{"compound": "Nb2AsP", "space_group": "Imm2", "method": "PBE", "unit cell volume [Å³]": 134.9, "number of formula units Z": 2, "volume per atom [Å³]": 16.87}